Sc₂GeTe (R3̄m)
functional: DFT (r2SCAN)
C11: 130 GPa
C12: 39.3 GPa
C13: 47.0 GPa
C33: 120 GPa
C44: 54.8 GPa
C14: 14.5 GPa

sphalerite ZnTe
functional: HSE06+D3
net spin moment: 0.00 Bohr magnetons per atom

SrSn₂F₆ (C2/c)
functional: DFT (r2SCAN)
calculated minimum direct band gap with spin-orbit coupling: 4.07 eV

Y₄SnSb₂Se (P2/m)
functional: r²SCAN+rVV10
spectral reflectance R(λ) at 450 nm: 36 %
spectral reflectance R(λ) at 550 nm: 37 %
spectral reflectance R(λ) at 633 nm: 37 %
spectral reflectance R(λ) at 650 nm: 37 %

α-PbO₂(010) (Pbcn)
functional: r²SCAN+rVV10
surface ionization energy: 7.65 eV

LaNiIn₄ (Pmma)
functional: DFT (r2SCAN)
Ni quadrupolar coupling constant C_Q (absolute value): 6.23 MHz
highest NQR transition frequency for Ni: 3.20 MHz

LaMgGeF (P4/nmm)
functional: DFT (r2SCAN)
electron effective mass: 0.32 m_e

LiTlMoO4 (Cm)
functional: DFT (r2SCAN)
electric field gradient (EFG) V_zz at lithium nuclei: -0.048 ×10²¹ V/m²
asymmetry parameter η of the Li EFG tensor: 0.27
Li quadrupolar coupling constant C_Q (absolute value): 0.046 MHz
highest NQR transition frequency for Li: 0.023 MHz
electric field gradient (EFG) V_zz at thallium nuclei: -7.66 ×10²¹ V/m²
asymmetry parameter η of the Tl EFG tensor: 0.15

Rb₃NaU₂S₆ (C2/m)
functional: r²SCAN+rVV10
uranium site moment: 1.95 μ_B

Cu₄FeGe₂S₇ (C2)
functional: r²SCAN and PBEsol+U
remark: signs depend on the cell's orientation
piezoelectric coefficient d14: -0.7 pC/N
piezoelectric coefficient d16: 0.8 pC/N
piezoelectric coefficient d21: 0.0 pC/N
piezoelectric coefficient d22: -0.1 pC/N
piezoelectric coefficient d23: 0.5 pC/N
piezoelectric coefficient d25: 0.1 pC/N

Tl₄Sc₃NpSe₈ (R3̄m)
functional: r²SCAN+rVV10 shifted to the HSE06 gap
refractive index perpendicular to the c axis at 589 nm: 2.74
refractive index for 589 nm light polarised parallel to the c-axis: 3.42

Pd₂OCl₂ (I4₁/amd)
functional: DFT (r2SCAN)
distance to the convex hull: 26 meV atom⁻¹
E_coh: 3.34 eV per atom
density ρ: 4.97 g/cc